First-principles data

Q: What does r²SCAN+rVV10 give for CsCeSiSe4 (P212121)?
A: The rate of change of the band gap with pressure is -6.3 meV/GPa, the calculated band-gap deformation potential dE_g/d ln V is 0.14 eV, the calculated volume deformation potential of the minimum direct band gap is 0.14 eV, the logarithmic derivative of the magnetic moment with respect to volume is 0.07 and the bulk modulus −V(∂P/∂V) is 21.5 GPa.

Task: estimate the r²SCAN+rVV10 result for HgCdSe2 (Cm).
Answer: rate of change of the band gap with pressure 31.1 meV/GPa, calculated band-gap deformation potential dE_g/d ln V -1.66 eV, calculated volume deformation potential of the minimum direct band gap -1.66 eV and bulk modulus −V(∂P/∂V) 53.4 GPa

Q: What does r²SCAN give for Gd3CoAlS7 (P63)?
A: The rate of change of the band gap with pressure is -49.7 meV/GPa, the calculated band-gap deformation potential dE_g/d ln V is 3.24 eV, the calculated volume deformation potential of the minimum direct band gap is 1.97 eV, the logarithmic derivative of the magnetic moment with respect to volume is 0.01 and the bulk modulus −V(∂P/∂V) is 65.1 GPa.

Q: What does r²SCAN+rVV10 give for CaPO3F·2H2O (P-1)?
A: The rate of change of the band gap with pressure is 116 meV/GPa, the calculated band-gap deformation potential dE_g/d ln V is -5.07 eV, the calculated volume deformation potential of the minimum direct band gap is -5.19 eV and the bulk modulus −V(∂P/∂V) is 43.5 GPa.

Q: What does r²SCAN+U give for Sm2Mo2O7 (I41/a) (remark: 4f levels left out; 4f moments left out)?
A: The rate of change of the band gap with pressure is -11.6 meV/GPa, the calculated band-gap deformation potential dE_g/d ln V is 2.26 eV, the calculated volume deformation potential of the minimum direct band gap is 1.37 eV, the logarithmic derivative of the magnetic moment with respect to volume is 0.16 and the bulk modulus −V(∂P/∂V) is 195 GPa.

Q: What does r²SCAN+U give for NiSbO2 (C2221)?
A: The rate of change of the band gap with pressure is -61.7 meV/GPa, the calculated band-gap deformation potential dE_g/d ln V is 4.47 eV, the calculated volume deformation potential of the minimum direct band gap is 4.19 eV, the logarithmic derivative of the magnetic moment with respect to volume is 0.01 and the bulk modulus −V(∂P/∂V) is 72.5 GPa.

Q: What does r²SCAN give for 3R-CuRhO2?
A: The rate of change of the band gap with pressure is 7.7 meV/GPa, the calculated band-gap deformation potential dE_g/d ln V is -1.33 eV, the calculated volume deformation potential of the minimum direct band gap is -0.25 eV and the bulk modulus −V(∂P/∂V) is 173 GPa.

Q: What does r²SCAN+U+rVV10 give for MnGa2Br8 (C2/m)?
A: The rate of change of the band gap with pressure is -197 meV/GPa, the calculated band-gap deformation potential dE_g/d ln V is 1.98 eV, the calculated volume deformation potential of the minimum direct band gap is 1.98 eV, the logarithmic derivative of the magnetic moment with respect to volume is 0.01 and the bulk modulus −V(∂P/∂V) is 10.1 GPa.